* monoclinic Ga₂O₃, Zn_Ga-Zn_Ga associate: PBE0 (remark: the host may rearrange around Zn_Ga–Zn_Ga(+1)) E_bind (positive means attraction) for (Zn_Ga–Zn_Ga)⁺ formed from Zn_Ga⁰ + Zn_Ga⁺ 1.03 eV
* alpha-quartz SiO2 (P3221), C on O's site next to N on O's site: HSE06 (remark: C_O–N_O(-3) may not be converged) E_bind (positive means attraction) for EF at the CBM -1.28 eV